Simulation summary

diamond-cubic carbon, Si_{i} migration, charge state 0, unpaired electrons: 2 by RPA+ on HSE06's orbitals (remark: If the spin changes on the way, to 0 unpaired electrons, the barrier in r2SCAN could be as low as 4.75 eV; If the spin changes on the way, to 0 unpaired electrons, the barrier in HSE06 could be as low as 4.83 eV, or lower if opposite spins part; The program warned of lost_moment) -> migration barrier in all three dimensions 6.92 eV
ZnTe, Co migration by the interstitial mechanism, zinc-blende, charge +1, unpaired electrons: 2 by RPA+ on HSE06's orbitals (remark: The search reached its limit of time before it had tried every likely hop, so a lower path is likelier than usual; this method missed its lab check) -> migration barrier in all three dimensions 0.32 eV
WSe2 [P63/mmc], Ru migration by the interstitial mechanism, bulk 2H, charge 0, unpaired electrons: 2 by DFT-HSE06 -> energy barrier for migration within the (0 0 1) plane 0.83 eV
zinc-blende ZnS [F-43m], F_{i} migration, charge state -1 by DFT-r2SCAN -> energy barrier for three-dimensional migration 1.36 eV
garnet Y3Al5O12, Ni_{i} migration, charge state +2, unpaired electrons: 2 by RPA+ on r²SCAN's orbitals (remark: this method missed its lab check) -> migration barrier in all three dimensions 0.84 eV
rutile titania [P4_2/mnm], La_{i} migration, charge state +3 by DFT-r2SCAN (remark: The r2SCAN search in the smaller supercell gave a path whose top lies 0.3 eV above this path's highest saddle in that same cell; r2SCAN's barrier changed by -0.38 eV from the smaller supercell to the larger, so it may not be converged in the cell's size; In r2SCAN a form with the displaced host atom further from the guest, or the host further rearranged, lies up to 0.7 eV below the lowest compact form) -> energy barrier for three-dimensional migration 1.43 eV
calcium magnesium tungstate [P2_1/c], Mg vacancy hopping, ion charge: 2, path: the easiest by r²SCAN on a learned potential's paths -> migration barrier 5.73 eV
Si3N4, O migration by the interstitial mechanism, β-phase, charge -2 by RPA+ on r²SCAN's orbitals (remark: this method missed its lab check) -> activation energy for migration along [0 0 1] 0.52 eV